Crystal	Symmetry	Theory	Result
NbZr₃Se₈	R-3m	r2SCAN+rVV10	formation energy -1.38 eV atom⁻¹
Sr3SnAs4	Pnma	r2SCAN+rVV10	mean Sr Bader volume 21.0 Å³; mean Sn Bader volume 23.2 Å³; mean As Bader volume 36.1 Å³